r²SCAN with HSE06 band edges gives Fe(Mg) in wolframite-type magnesium tungstate (remark: further charges may be stable) a zero phonon line (hole capture at charge 0) of 3.06 eV, a relaxation energy (hole capture at charge 0) of 0.64 eV, a mean phonon energy (hole capture at charge 0) of 84 meV, a lower bound on the Huang Rhys factor (hole capture at charge 0) of 7.6 and an emission peak if radiative (hole capture at charge 0) of 2.42 eV.